As measured, KHF2 (I4/mcm) has a formation enthalpy of -927.7 kJ/mol (298.15 K). Within r2SCAN meta-GGA, KHF2 (Pnnm) is found to have a formation energy of -2.41 eV/atom.